First-principles data

* AgBr6O2Os2 [Cm, no. 8]: r2SCAN+rVV10 states at Fermi level with spin-orbit coupling 0.49 per eV per atom
* gallium chromium tin oxide (GaCrSnO6) [P4_2nm, no. 102]: r2SCAN+U states at Fermi level with spin-orbit coupling 0.03 per eV per atom
* zirconium gallium antimonide (Zr5Ga2Sb) [I4/mcm, no. 140]: r²SCAN states at Fermi level with spin-orbit coupling 0.95 per eV per atom
* barium platinum nitride (Ba6PtN) [P-31m, no. 162]: r2SCAN+rVV10 states at Fermi level with spin-orbit coupling 0.66 per eV per atom
* Ca-Au-Zn compound CaAu2Zn2 [I4/mmm, no. 139]: r²SCAN states at Fermi level with spin-orbit coupling 0.39 per eV per atom
* lanthanum gold aluminum silicide (La2AuAl6Si4) [R-3m, no. 166]: r²SCAN states at Fermi level with spin-orbit coupling 0.27 per eV per atom
* La-Co-Sn compound La6Co2Sn [Immm, no. 71]: r²SCAN states at Fermi level with spin-orbit coupling 0.50 per eV per atom
* CuMo6Te6 [C2/m]: r2SCAN+rVV10 states at Fermi level with spin-orbit coupling 0.34 per eV per atom
* U-Ru-Ga compound URuGa [P-62m, no. 189]: r²SCAN states at Fermi level with spin-orbit coupling 1.00 per eV per atom
* cobalt niobium telluride (CoNb4Te4) [Pbam, no. 55]: r2SCAN+rVV10 states at Fermi level with spin-orbit coupling 0.53 per eV per atom
* hafnium zirconium nitride (Hf2ZrN) [Pnna, no. 52]: r²SCAN states at Fermi level with spin-orbit coupling 0.41 per eV per atom, cohesive energy with spin-orbit coupling 6.65 eV/atom
* Sr8Au2N [C2/m]: r2SCAN+rVV10 states at Fermi level with spin-orbit coupling 0.63 per eV per atom
* La-Pd-Au compound LaPd2Au4 [I4/mmm, no. 139]: r²SCAN states at Fermi level with spin-orbit coupling 0.39 per eV per atom
* Sr-Pt-Al compound Sr3Pt3Al2 [Pnma, no. 62]: r²SCAN states at Fermi level with spin-orbit coupling 0.30 per eV per atom
* tungsten chromium boride (W2Cr3B4) [P2_1/c, no. 14]: r²SCAN states at Fermi level with spin-orbit coupling 0.55 per eV per atom, cohesive energy with spin-orbit coupling 5.98 eV/atom
* palladium bismuth selenide (Pd6BiSe2) [I4mm, no. 107]: r²SCAN states at Fermi level with spin-orbit coupling 0.65 per eV per atom
* scandium aluminum tin nitride (Sc4AlSnN) [Cmcm, no. 63]: r²SCAN states at Fermi level with spin-orbit coupling 0.08 per eV per atom
* calcium gold silicide (Ca2Au6Si) [Fm-3m, no. 225]: r²SCAN states at Fermi level with spin-orbit coupling 0.33 per eV per atom
* TiTe2 [P63mc]: r2SCAN+rVV10 states at Fermi level with spin-orbit coupling 0.48 per eV per atom
* Cu-Au-Zn compound Cu5Au2Zn4 [C2/m, no. 12]: r²SCAN states at Fermi level with spin-orbit coupling 0.28 per eV per atom
* calcium europium rhenium oxide (CaEu2ReO6) [P2_1/c, no. 14]: r²SCAN states at Fermi level with spin-orbit coupling 0.82 per eV per atom
* Ta-Pd-Sn compound TaPd9Sn2 [P4/mmm, no. 123]: r²SCAN states at Fermi level with spin-orbit coupling 0.27 per eV per atom
* SbSe2SnTe [P2_1/m, no. 11]: r2SCAN+rVV10 states at Fermi level with spin-orbit coupling 0.33 per eV per atom
* Ba-Ce-Au-Sn compound BaCeAu2Sn2 [P-3m1, no. 164]: r²SCAN states at Fermi level with spin-orbit coupling 0.48 per eV per atom